Simulation summary

Ru3SiTeZr2 (R3m, No. 160) by revTPSS -> unit cell volume (hexagonal axes, Z = 3) 359.1 Å³, volume per atom 17.10 Å³
CsFO2Zr (P4/mmm, No. 123) by r2SCAN -> unit cell volume (Z = 1) 79.05 Å³, volume per atom 15.81 Å³
Mo3Se8W (Pmm2, No. 25) by PET-MAD-S 1.6+D3(BJ) (machine-learned potential) -> unit cell volume 248.8 Å³, number of formula units Z 1
KLuS2 (R-3m, No. 166) by PBEsol -> unit cell volume (hexagonal axes, Z = 3) 288.1 Å³
AlGaO3 (Pm-3m, No. 221) by r2SCAN -> unit cell volume (5 atoms) 47.59 Å³
B16BaCa3O28 (Pm, No. 6) by r2SCAN -> unit cell volume (48 atoms) 398.4 Å³
AuBi (Fm-3m, No. 225) by SevenNet-l3i5 (machine-learned potential) -> unit cell volume 214.4 Å³, number of formula units Z 4
Co3Pt2W5 (P4/mmm, No. 123) by PET-OMat-S (machine-learned potential) -> unit cell volume 141.5 Å³, number of formula units Z 1